{"formula": "hexagonal K5AgS3", "sg": "P-62m, no. 189", "xc": "PET-OMat-S (machine-learned potential)", "unit-cell volume (Z = 1) [Å³]": 304.7}
{"formula": "B2 NiMn", "xc": "PET-OMat-S (machine-learned potential)", "unit-cell volume [Å³]": 24.71, "number of atoms in the cell": 2}
{"formula": "monoclinic Sr5W3O14", "sg": "Cc, no. 9", "xc": "r²SCAN", "unit-cell volume (Z = 4) [Å³]": 1263, "volume per atom [Å³]": 14.35}
{"formula": "Fe3Al4", "sg": "C2/m", "xc": "r²SCAN", "unit-cell volume (Z = 2) [Å³]": 194.2, "volume per atom [Å³]": 13.87}
{"formula": "orthorhombic Zr3CoRh2Cu3Si6", "sg": "F222, no. 22", "xc": "MACE-MPA-0 (machine-learned potential)", "unit-cell volume [Å³]": 872.7, "number of formula units Z": 4}
{"formula": "monoclinic YCuSe2", "sg": "P2/m, no. 10", "xc": "r2SCAN+D3(BJ)", "unit-cell volume (8 atoms) [Å³]": 181.0}
{"formula": "orthorhombic Cu2HgSnSe4", "sg": "Pmn2_1, no. 31", "xc": "r2SCAN+rVV10", "unit-cell volume (16 atoms) [Å³]": 388.6}
{"formula": "triclinic Ag5In2", "sg": "P-1, no. 2", "xc": "PET-OMat-S (machine-learned potential)", "unit-cell volume (Z = 1) [Å³]": 135.8}
{"formula": "TaMo3", "sg": "Cmmm", "xc": "LDA", "unit-cell volume [Å³]": 124.2, "number of atoms in the cell": 8}
{"formula": "tetragonal CsKMg2As2", "sg": "P4mm, no. 99", "xc": "vdW-DF2", "unit-cell volume (6 atoms) [Å³]": 189.5}
{"formula": "Ba2RuH6", "sg": "Fm-3m", "xc": "PET-OMat-S (machine-learned potential)", "unit-cell volume (Z = 4) [Å³]": 529.4}
{"formula": "orthorhombic Hf4GaN2", "sg": "Cmcm, no. 63", "xc": "PBEsol", "unit-cell volume (28 atoms) [Å³]": 411.0}
{"formula": "monoclinic CuNb(PO4)2", "sg": "P2_1/m, no. 11", "xc": "r²SCAN", "unit-cell volume [Å³]": 300.0, "number of formula units Z": 2}
{"formula": "tetragonal Zr3GeO8", "sg": "I-42m, no. 121", "xc": "r²SCAN", "unit-cell volume (Z = 2) [Å³]": 264.0}
{"formula": "tetragonal CaSc2Pt3", "sg": "P4/mmm, no. 123", "xc": "r²SCAN", "unit-cell volume [Å³]": 113.6, "number of atoms in the cell": 6}
{"formula": "triclinic C18H12O6Si", "sg": "P-1, no. 2", "xc": "r2SCAN+rVV10", "unit-cell volume [Å³]": 754.8, "number of formula units Z": 2}
{"formula": "monoclinic Fe5Ni7", "sg": "C2/m, no. 12", "xc": "r²SCAN", "unit-cell volume [Å³]": 266.4, "number of atoms in the cell": 24, "volume per atom [Å³]": 11.10}
{"formula": "rhombohedral C2H3O3PPb", "sg": "R-3, no. 148", "xc": "r2SCAN+rVV10", "unit-cell volume (hexagonal axes) [Å³]": 2300, "number of atoms in the cell": 180, "volume per atom [Å³]": 12.78}
{"formula": "tetragonal BaCuHSe", "sg": "P4/nmm, no. 129", "xc": "r2SCAN+rVV10", "unit-cell volume [Å³]": 159.4, "number of formula units Z": 2}
{"formula": "monoclinic Tl2MgV3F12", "sg": "C2/m, no. 12", "xc": "r2SCAN+U", "unit-cell volume (36 atoms) [Å³]": 562.7}
{"formula": "KMoO2", "sg": "R-3m", "xc": "r2SCANh", "unit-cell volume (hexagonal axes) [Å³]": 160.2, "number of formula units Z": 3, "volume per atom [Å³]": 13.35}
{"formula": "AuPO3", "sg": "R32", "xc": "PBE", "unit-cell volume (hexagonal axes) [Å³]": 1545, "number of atoms in the cell": 45, "volume per atom [Å³]": 34.33}
{"formula": "triclinic GdCuGe24Si32P5H", "sg": "P1, no. 1", "xc": "r²SCAN", "unit-cell volume (64 atoms) [Å³]": 1329}
{"formula": "Y4Ga3", "sg": "P4/mmm", "xc": "r²SCAN", "unit-cell volume (7 atoms) [Å³]": 177.3}